DFT results

## C26H30O19 (space group C2)
r2SCAN+rVV10 shifted to the HSE06 gap results
direct absorption onset at α = 1 μm⁻¹: 3.76 eV
calculated excess of the optical onset over the energy gap: 0.04 eV
direct absorption onset at α = 10 μm⁻¹: 3.76 eV
α_direct at λ = 589 nm: 0.00 per μm
ideal PCE at 0.5 μm absorber thickness (direct transitions only): 0.4 %

## TaB2 on In2AsP(110)
r2SCAN with HSE06 band edges results
remark: this method failed a lab check: a barrier's change between two contacts on one III–V crystal; this method failed a lab check: a barrier's change between two nitrides or other such compounds on Si or Ge
electron Schottky barrier: 0.146 eV
hole Schottky barrier: 0.604 eV

## Ta3LaO9 (space group Pnma), Ta_La defect
r2SCAN with HSE06 band edges results
remark: further charges may be stable
zero-phonon line for hole capture in charge state +1: 3.39 eV
reorganisation energy λ for hole capture by a centre of charge +1: 1.02 eV
mean phonon energy ħω for hole capture at q = +1: 61 meV
lower bound on the electron–phonon coupling strength (Huang–Rhys S) for hole capture at defect charge +1: 16.7
PL peak position for radiative hole capture by the +1 charge state: 2.37 eV

## PtTe2 (space group P63mc), sheet, 4 layers
r2SCAN+D3(BJ) results
cleavage energy: 0.5 J m-2